First-principles data

Formula; Case; Theory; Valence band maximum below the vacuum level [eV]
LuOBr; nanosheet, 2L, parallel, top-layer Br over bottom-layer Lu; vdW-DF-C09; 7.02